Computed values

Calculations on zinc-blende AlSb with PBEsol yield a lattice thermal conductivity (κxx + κyy + κzz)/3 at 300 K of 43.05 W/m-K and an average lattice thermal conductivity of the isotopically pure crystal at 300 K of 44.05 W/m-K. Experimentally, it has a thermal conductivity of 0.57 W/(cm K) (cubic, 300 K).
With PET-OMat-S (machine-learned potential), we obtain for K2NiF4-type Ba₂O₄Sn a lattice thermal conductivity (κxx + κyy + κzz)/3 at 300 K of 4.132 W/m-K and an average lattice thermal conductivity of the isotopically pure crystal at 300 K of 4.148 W/m-K.
Calculations on zinc-blende AsGa with r2SCAN yield a lattice thermal conductivity (κxx + κyy + κzz)/3 at 300 K of 43.69 W/m-K and an average lattice thermal conductivity of the isotopically pure crystal at 300 K of 44.84 W/m-K. Experimentally, it has a thermal conductivity of 0.46 W/(cm K) (300 K).
Calculations on rhombohedral CCaN₂ (No. 166) with PBEsol (remark: doubtful: two programs disagree under PBEsol) yield a lattice thermal conductivity (κxx + κyy + κzz)/3 at 300 K of 16.16 W/m-K, a lattice thermal conductivity perpendicular to the c axis at 300 K of 15.78 W/m-K, a lattice thermal conductivity parallel to c (300 K) of 16.93 W/m-K and an average lattice thermal conductivity of the isotopically pure crystal at 300 K of 16.39 W/m-K.
With PET-OMat-S+D3(BJ) (machine-learned potential), we obtain for trigonal GeMg₂O₄ (No. 164) a lattice thermal conductivity (κxx + κyy + κzz)/3 at 300 K of 6.832 W/m-K, a lattice thermal conductivity perpendicular to the c axis at 300 K of 5.041 W/m-K, a lattice thermal conductivity parallel to c (300 K) of 10.41 W/m-K and an average lattice thermal conductivity of the isotopically pure crystal at 300 K of 6.986 W/m-K.
Calculations on orthorhombic Mg₂OS (No. 59) with PET-OMat-S (machine-learned potential) yield a lattice thermal conductivity (κxx + κyy + κzz)/3 at 300 K of 7.361 W/m-K and an average lattice thermal conductivity of the isotopically pure crystal at 300 K of 7.551 W/m-K.
With PET-OMAD-S (machine-learned potential), we obtain for SbP3 (R3) a lattice thermal conductivity (κxx + κyy + κzz)/3 at 300 K of 4.680 W/m-K, a lattice thermal conductivity perpendicular to the c axis at 300 K of 4.193 W/m-K, a lattice thermal conductivity parallel to c (300 K) of 5.653 W/m-K and an average lattice thermal conductivity of the isotopically pure crystal at 300 K of 4.686 W/m-K.